First-principles data

Within DFT-r2SCAN, SnNiSb in F-43m, No. 216 is found to have a lattice constant a of 6.309 Å, a density of 7.913 g/cm³ and a mean distance to the nearest neighbour of 2.732 Å.
Experiment gives PbO (red, II, P4/nmm) a formation enthalpy of -52.4 kcal/mol. PbO in Imm2 was studied in r²SCAN+rVV10, where its formation energy equals -1.16 eV/atom.
Within r²SCAN+rVV10, Ba3NSe in C2/c, No. 15 is found to have a mean Bader charge (Ba) of 1.18 e, a mean Bader charge (N) of -1.84 e and a mean Bader charge (Se) of -1.46 e.
Ti2CeO6 in C2/c, No. 15 was studied in DFT-r2SCAN, where its hydrostatic bulk modulus equals 138 GPa.
Within r²SCAN+U, SmMnO3 in Pnma is found to have an electron density of states mass of 1.9 m_e, an effective density of conduction states at 300 K of 6.6e+19 per cm³, a distance to the next conduction band of its spin of 0.81 eV, a distance to the conduction bottom of the other spin of 1.97 eV, a hole mass of 2.6 m_e and a hole density of states mass of 2.8 m_e.
Mg2SrBa3Si4O14 in Cm, No. 8 (at 300 K) was studied in DFT-r2SCAN, where its frequency below which heat is carried (50%) equals 52 cm-1 and its frequency below which heat is carried (90%) equals 335 cm-1.
BeCdSe2 in Pna21, No. 33 was studied in DFT-r2SCAN, where its bulk modulus equals 64 GPa.
Hf2Sc3B4N3 (01-12) in R-3m, No. 166 was studied in DFT-r2SCAN, where its surface energy equals 2.43 J/m2.
Within r²SCAN+rVV10, TaHgCsCl6 in P312, No. 149 is found to have a mean Bader charge (Cs) of 0.91 e, a mean Bader charge (Hg) of 0.10 e, a mean Bader charge (Ta) of 2.59 e and a mean Bader charge (Cl) of -0.60 e.
Within GW (G0W0 from r²SCAN), half-Heusler SnRhTa is found to have a calculated band gap of 1.34 eV.
Within DFT-HSE06, IrCoTlCl6 in C2, No. 5 is found to have a calculated band gap of 3.27 eV.
TiRhMnO6 in P-31c, No. 163 was studied in r²SCAN+U, where its field gradient Vzz (Mn) equals -0.09 ×10²¹ V/m², its field gradient's asymmetry (Mn) equals 0.00, its quadrupole coupling size (Mn) equals 0.685 MHz, its highest NQR line (Mn) equals 0.206 MHz, its field gradient Vzz (Rh) equals 7.23 ×10²¹ V/m² and its field gradient's asymmetry (Rh) equals 0.00.
Ti5Mn4Sn in P4/mmm was studied in DFT-r2SCAN, where its electrons per atom (filled shells, Sn 5p) equals 3.1 and its band centre from the Fermi level (filled shells, Sn 5p) equals -3.72 eV.
Ba3Mg2Cu2P4 in P-3m1 (at 300 K) was studied in DFT-r2SCAN, where its frequency below which heat is carried in 100 nm grains (50%) equals 76 cm-1 and its frequency below which heat is carried in 100 nm grains (90%) equals 211 cm-1.
Within r²SCAN+rVV10, Bi2La4PS in Imma, No. 74 is found to have a mean Bader basin volume (La) of 23.9 Å³, a mean Bader basin volume (Bi) of 44.0 Å³, a mean Bader basin volume (P) of 34.1 Å³ and a mean Bader basin volume (S) of 31.1 Å³.
spinel Hf2CuS4 was studied in DFT-r2SCAN, where its magnetic moment equals 0.00 μB/atom.